{"compound": "SnVO₄", "space_group": "No. 109", "system": "T = 300 K", "method": "r2SCAN+U", "intragranular κ_lat along the a axis (grain size 100 nm) [W/mK]": 3.6, "b-axis lattice thermal conductivity of a single 100 nm grain [W/mK]": 3.6, "lattice thermal conductivity κ_L of an individual 100 nm crystallite along the c axis [W/mK]": 4.2}
{"compound": "Ca₂TeF₂", "space_group": "No. 139", "system": "T = 600 K", "method": "r²SCAN", "intragranular κ_lat along the a axis (grain size 100 nm) [W/mK]": 1.9, "b-axis lattice thermal conductivity of a single 100 nm grain [W/mK]": 1.9, "lattice thermal conductivity κ_L of an individual 100 nm crystallite along the c axis [W/mK]": 1.1}
{"compound": "Ga5P3Se3", "space_group": "Pmm2", "system": "at 300 K", "method": "r²SCAN", "intragranular κ_lat along the a axis (grain size 100 nm) [W/mK]": 9.8, "b-axis lattice thermal conductivity of a single 100 nm grain [W/mK]": 3.5, "lattice thermal conductivity κ_L of an individual 100 nm crystallite along the c axis [W/mK]": 4.6}
{"compound": "CoSnS", "space_group": "No. 14", "system": "T = 300 K", "method": "r²SCAN", "intragranular κ_lat along the a axis (grain size 100 nm) [W/mK]": 5.2, "b-axis lattice thermal conductivity of a single 100 nm grain [W/mK]": 5.5, "lattice thermal conductivity κ_L of an individual 100 nm crystallite along the c axis [W/mK]": 5.5}
{"compound": "FeNbS₅", "space_group": "No. 11", "system": "T = 300 K", "method": "r2SCAN+rVV10", "remark": "metallic, and in good metals electrons carry most of the heat; the lattice part leaves out scattering by electrons, so may be too high", "intragranular κ_lat along the a axis (grain size 100 nm) [W/mK]": 1.2, "b-axis lattice thermal conductivity of a single 100 nm grain [W/mK]": 8.1, "lattice thermal conductivity κ_L of an individual 100 nm crystallite along the c axis [W/mK]": 1.3}
{"compound": "MnFeSiO4", "space_group": "Pnma", "system": "at 300 K", "method": "r2SCAN+U", "intragranular κ_lat along the a axis (grain size 100 nm) [W/mK]": 1.8, "b-axis lattice thermal conductivity of a single 100 nm grain [W/mK]": 4.0, "lattice thermal conductivity κ_L of an individual 100 nm crystallite along the c axis [W/mK]": 3.3}
{"compound": "BaAl₂SiS₆", "space_group": "No. 1", "system": "T = 600 K", "method": "r²SCAN", "intragranular κ_lat along the a axis (grain size 100 nm) [W/mK]": 0.67, "b-axis lattice thermal conductivity of a single 100 nm grain [W/mK]": 0.72, "lattice thermal conductivity κ_L of an individual 100 nm crystallite along the c axis [W/mK]": 0.65}
{"compound": "Tb₂CuGe₄O₁₂", "space_group": "No. 2", "system": "T = 600 K", "method": "r²SCAN", "intragranular κ_lat along the a axis (grain size 100 nm) [W/mK]": 1.7, "b-axis lattice thermal conductivity of a single 100 nm grain [W/mK]": 1.9, "lattice thermal conductivity κ_L of an individual 100 nm crystallite along the c axis [W/mK]": 1.8}